amorphous Nb0.9Ga0.1O2.4 on GaN by r2SCAN with hybrid band edges (remark: a learned potential made the glass) => VBO (barrier for holes from GaN into Nb0.9Ga0.1O2.4) 1.359 eV
crystalline Ru3Pt on amorphous HfSiO4 by r2SCAN with HSE06 band edges (remark: a learned potential made the glass; doubtful) => φBp 3.572 eV
crystalline Mo3TiN4 on amorphous Al2O3 by r2SCAN with HSE06 band edges (remark: a learned potential made the glass; doubtful) => φBp 4.483 eV
amorphous Y0.6Al0.4O1.5 on 4H-SiC by r2SCAN with hybrid band edges (remark: a learned potential made the glass) => VBO (barrier for holes from 4H-SiC into Y0.6Al0.4O1.5) 2.309 eV
amorphous Al2Ti2O7 on 4H-SiC by r2SCAN with hybrid band edges (remark: a learned potential made the glass) => VBO (barrier for holes from 4H-SiC into Al2Ti2O7) 2.448 eV
Re3Pt on top of amorphous ZrO2 by r2SCAN with HSE06 band edges (remark: a learned potential made the glass; doubtful) => φBp 3.53 eV
AlZn on top of amorphous ZrO2 by r2SCAN with HSE06 band edges (remark: a learned potential made the glass; doubtful) => φBp 4.148 eV
crystalline MoWN2 on top of amorphous HfO2, interfacial oxygen 4.5 nm⁻² by r2SCAN with HSE06 band edges (remark: a learned potential made the glass; doubtful) => φBp 3.191 eV